r2SCAN meta-GGA run on K₃Na₂LiTeO₆ (space group Cc) finished: dominant Raman mode frequency = 644 cm⁻¹, percent area of the most intense Raman band = 53, absolute Raman efficiency of the dominant peak = 92 ×10⁻⁹ per cm per sr, sum of the scattering efficiencies of all Raman lines = 180 ×10⁻⁹ per cm per sr, average ion-clamped dielectric constant = 2.79
r2SCAN meta-GGA run on NbP (space group P6̄m2) finished: dominant Raman mode frequency = 366 cm⁻¹
r2SCAN meta-GGA run on HfOS (space group P2₁3) finished: dominant Raman mode frequency = 319 cm⁻¹, percent area of the most intense Raman band = 25, absolute Raman efficiency of the dominant peak = 310 ×10⁻⁹ per cm per sr, sum of the scattering efficiencies of all Raman lines = 1200 ×10⁻⁹ per cm per sr, average ion-clamped dielectric constant = 6.52
r2SCAN+rVV10 and r2SCAN run on MoSeS (space group P3̄m1) finished: dominant Raman mode frequency = 297 cm⁻¹, percent area of the most intense Raman band = 63, absolute Raman efficiency of the dominant peak = 3200 ×10⁻⁹ per cm per sr, sum of the scattering efficiencies of all Raman lines = 5000 ×10⁻⁹ per cm per sr, average ion-clamped dielectric constant = 12.34